Calculated properties

* MoCaF6 [R-3]: r²SCAN+U vibrational entropy (50 K) 30.4 J/(mol K), vibrational entropy (100 K) 79.2 J/(mol K), vibrational entropy (200 K) 164.8 J/(mol K), vibrational entropy (298 K) 228.8 J/(mol K), vibrational entropy (600 K) 356.8 J/(mol K), vibrational entropy (1000 K) 456.0 J/(mol K)
* GaAlP2O8 [C2]: DFT-r2SCAN vibrational entropy (50 K) 20 J/(mol K), vibrational entropy (100 K) 58 J/(mol K), vibrational entropy (200 K) 132 J/(mol K), vibrational entropy (298 K) 197 J/(mol K), vibrational entropy (600 K) 352 J/(mol K), vibrational entropy (1000 K) 488 J/(mol K)
* AlGaSb2 [I-42d]: r²SCAN+rVV10 vibrational entropy (50 K) 20.4 J/(mol K), vibrational entropy (100 K) 52.8 J/(mol K), vibrational entropy (200 K) 104.4 J/(mol K), vibrational entropy (298 K) 140.0 J/(mol K), vibrational entropy (600 K) 207.2 J/(mol K), vibrational entropy (1000 K) 257.6 J/(mol K)
* A15 IrNb3: DFT-r2SCAN vibrational entropy (50 K) 10.0 J/(mol K), vibrational entropy (100 K) 40.8 J/(mol K), vibrational entropy (200 K) 94.4 J/(mol K), vibrational entropy (298 K) 131.2 J/(mol K), vibrational entropy (600 K) 198.8 J/(mol K), vibrational entropy (1000 K) 249.2 J/(mol K)
* CoCu2SiS4 [I-42m]: DFT-r2SCAN vibrational entropy (50 K) 20.8 J/(mol K), vibrational entropy (100 K) 66.4 J/(mol K), vibrational entropy (200 K) 152.0 J/(mol K), vibrational entropy (298 K) 217.6 J/(mol K), vibrational entropy (600 K) 346.4 J/(mol K), vibrational entropy (1000 K) 446.4 J/(mol K)
* Hf3CrSe8 [R-3m]: r²SCAN+rVV10 vibrational entropy (50 K) 61 J/(mol K), vibrational entropy (100 K) 169 J/(mol K), vibrational entropy (200 K) 338 J/(mol K), vibrational entropy (298 K) 450 J/(mol K), vibrational entropy (600 K) 654 J/(mol K), vibrational entropy (1000 K) 806 J/(mol K)
* V2BiLaO8 [I-4m2]: DFT-r2SCAN vibrational entropy (50 K) 31 J/(mol K), vibrational entropy (100 K) 89 J/(mol K), vibrational entropy (200 K) 197 J/(mol K), vibrational entropy (298 K) 281 J/(mol K), vibrational entropy (600 K) 458 J/(mol K), vibrational entropy (1000 K) 604 J/(mol K)
* CuLuO2 [P6_3/mmc]: DFT-r2SCAN vibrational entropy (50 K) 13.2 J/(mol K), vibrational entropy (100 K) 36.0 J/(mol K), vibrational entropy (200 K) 74.0 J/(mol K), vibrational entropy (298 K) 104.0 J/(mol K), vibrational entropy (600 K) 166.0 J/(mol K), vibrational entropy (1000 K) 215.2 J/(mol K)
* KAu(NO3)4 [P21/c]: DFT-r2SCAN vibrational entropy (50 K) 77 J/(mol K), vibrational entropy (100 K) 173 J/(mol K), vibrational entropy (200 K) 313 J/(mol K), vibrational entropy (298 K) 416 J/(mol K), vibrational entropy (600 K) 644 J/(mol K), vibrational entropy (1000 K) 846 J/(mol K)
* BaGeV2O8 [P-3]: DFT-r2SCAN vibrational entropy (50 K) 23 J/(mol K), vibrational entropy (100 K) 70 J/(mol K), vibrational entropy (200 K) 164 J/(mol K), vibrational entropy (298 K) 242 J/(mol K), vibrational entropy (600 K) 415 J/(mol K), vibrational entropy (1000 K) 558 J/(mol K)
* ZnMg3Te4 [P-43m]: r²SCAN+rVV10 vibrational entropy (50 K) 54.4 J/(mol K), vibrational entropy (100 K) 127.2 J/(mol K), vibrational entropy (200 K) 236.0 J/(mol K), vibrational entropy (298 K) 309.6 J/(mol K), vibrational entropy (600 K) 444.8 J/(mol K), vibrational entropy (1000 K) 545.6 J/(mol K)
* SnCdCu2Te3Se [Cm]: r²SCAN+rVV10 vibrational entropy (50 K) 62.4 J/(mol K), vibrational entropy (100 K) 148.0 J/(mol K), vibrational entropy (200 K) 267.2 J/(mol K), vibrational entropy (298 K) 342.4 J/(mol K), vibrational entropy (600 K) 480.0 J/(mol K), vibrational entropy (1000 K) 580.8 J/(mol K)